compound & method & result \\
\hline
6 nm of TiN with Σ5(210) boundaries lined with Zr and F & our DFT code (PBE) with saddles & boundary energy σ$_{GB}$ 0.064 J/m2 \\
Al Σ5(210) with two B & VASP (PBEsol) & boundary energy σ$_{GB}$ 0.095 J/m2; interfacial work of separation 1.82 J/m2; E$_{seg}$ -0.572 eV per solute \\
Al Σ5(310) grain boundary co-doped with Ni and Y & our DFT code (PBE) & boundary energy σ$_{GB}$ -0.720 J/m2; interfacial work of separation 1.99 J/m2; E$_{seg}$ -0.972 eV per solute \\
Mo Σ5(210) with B & VASP (PBEsol) & boundary energy σ$_{GB}$ -0.922 J/m2; segregation energy of the most weakly bound segregant -3.91 eV; excess volume per GB area ΔV/A 0.447 angstrom \\